TlPbI3 (space group Cmcm) | r2SCAN+rVV10 | E_coh: 2.70 eV/atom
Mn7SiO12 (space group I4_1/acd) | r²SCAN | E_coh: 5.30 eV/atom
orthorhombic LaFeO3 (space group Pnma) | r²SCAN | E_coh: 6.20 eV/atom
tetragonal ZnF2 | r2SCAN+rVV10 | E_coh: 3.77 eV/atom; vs measured: cohesive energy = 3.63 eV per atom (heats of formation)